Formula; Space group; Functional; Adsorption energy of CO in the random phase approximation [eV]
(001) PaPdGa4Sn surface; #25; RPA, on RPBE's structures; -0.67